Simulation summary

Task: estimate the r2SCAN+rVV10 result for Sr3La3YTe8 (space group R-3m).
Answer: interband ε2 (0.5 eV) 5.1, interband ε2 (0.75 eV) 1.3, interband ε2 (1 eV) 0.70, interband ε2 (1.25 eV) 0.74, interband ε2 (1.5 eV) 1.6 and interband ε2 (2 eV) 0.33